Simulation summary

[PBEsol+SOC] HfTaSiGe [P2_1/m, monoclinic]: mean density of states in a window of roughly ±0.2 eV centred on E_F = 0.430 states/eV per atom
[r2SCAN meta-GGA] La2AgZn3 [P-6m2]: formation enthalpy = -0.35 eV/atom